Computed values

[r²SCAN] La2RhGa4Ge2 (space group I4/mmm): unit cell volume = 381.6 Å³, number of formula units Z = 2
[PET-OMat-S (machine-learned potential)] Sr2MgO2I2 (space group C2/m): cell volume (14 atoms) = 359.3 Å³
[PBEsol] Ba2NI (space group R-3m): cell volume V (hexagonal axes) = 372.8 Å³, number of formula units Z = 3
[PBE] CeFeAu6 (space group Fm-3m): unit-cell volume = 618.6 Å³, number of atoms in the cell = 32
[r2SCANh] HgBe15Te8S8 (space group C2): unit cell volume (64 atoms) = 1201 Å³, volume per atom = 18.76 Å³
[PBEsol] ordered Mg0.4Cd0.2Zn0.4Se (space group R3m): cell volume V (hexagonal axes, 30 atoms) = 748.5 Å³, volume per atom = 24.95 Å³
[r²SCAN] Ag4SO5 (space group I4/m): volume of the conventional unit cell (20 atoms) = 236.0 Å³
[PBEsol] ordered Mg0.25Zn0.5Cd0.25Te (space group Pm): conventional cell volume (8 atoms) = 246.0 Å³, volume per atom = 30.75 Å³
[LAK] TaMo2SiC4 (space group P3m1): cell volume V (8 atoms) = 100.7 Å³, volume per atom = 12.59 Å³
[MACE-MPA-0 (machine-learned potential)] ordered CuGa0.5Al0.5OSe (space group C2): cell volume = 274.7 Å³, number of atoms in the cell = 16
[r2SCAN+rVV10] Tl5Se2Cl (space group I4/mcm): unit cell volume = 931.8 Å³, number of formula units Z = 4
[HISS] SrScPt2Zn (space group I-4m2): conventional cell volume = 214.1 Å³, number of formula units Z = 2
[r²SCAN] TaNb2MoP4 (space group Pmm2): volume of the conventional unit cell = 124.4 Å³, number of formula units Z = 1
[r2SCAN+rVV10] MnP2O7 (space group P21): conventional cell volume (Z = 2) = 233.8 Å³
[PET-OMat-S (machine-learned potential)] Zr3WN4 (space group Pm-3m): cell volume V (8 atoms) = 92.92 Å³
[PET-MAD-S 1.6 (machine-learned potential)] ordered Mg0.25Zn0.75S0.75Se0.25 (space group Pm): cell volume = 169.1 Å³, number of atoms in the cell = 8
[r²SCAN] Mg3Sb2 (space group Pn-3m): cell volume V = 289.9 Å³, number of atoms in the cell = 10
[r²SCAN] Bi5Sb3 (space group R3m): unit-cell volume (hexagonal axes) = 839.2 Å³, number of formula units Z = 3, volume per atom = 34.97 Å³
[LDA] SnPtS3Te (space group P3m1): unit-cell volume (Z = 1) = 127.5 Å³
[r²SCAN] NbCo3B2 (space group P6/mmm): cell volume (Z = 1) = 58.26 Å³
[r2SCAN+rVV10] Nd2BC (space group C2/m): unit-cell volume = 347.0 Å³, number of formula units Z = 4
[r2SCAN+U] PaPuV2O8 (space group P1): volume of the unit cell = 141.6 Å³, number of atoms in the cell = 12
[r²SCAN] Cs2PtAu2(CN)6 (space group C2/m): unit cell volume = 802.1 Å³, number of formula units Z = 2, volume per atom = 23.59 Å³
[r²SCAN] NiPO4 (space group I41md): cell volume V = 204.1 Å³, number of atoms in the cell = 24
[r2SCAN+U] spiroffite (Mn2Te3O8): conventional cell volume = 825.8 Å³, number of atoms in the cell = 52
[r²SCAN] ZrNb2C3 (space group P-3m1): unit cell volume (Z = 1) = 70.80 Å³
[PBE] SrBaTi2O6 (space group Amm2): conventional cell volume = 256.4 Å³, number of formula units Z = 2, volume per atom = 12.82 Å³
[HSE06] Al4GeSb2Se (space group I-42m): unit cell volume = 425.1 Å³, number of atoms in the cell = 16
[HSE06] SnGe2O6 (space group P-31m): unit cell volume (9 atoms) = 90.54 Å³, volume per atom = 10.06 Å³
[r²SCAN] BaZnO2 (space group Pnma): cell volume V (Z = 4) = 253.6 Å³
[r2SCAN+rVV10] Na2PbO(OH)2 (space group P4/nmm): unit-cell volume = 204.5 Å³, number of formula units Z = 2, volume per atom = 12.78 Å³
[r²SCAN] ZnMoN2 (space group R3m): unit-cell volume (hexagonal axes) = 126.0 Å³, number of formula units Z = 3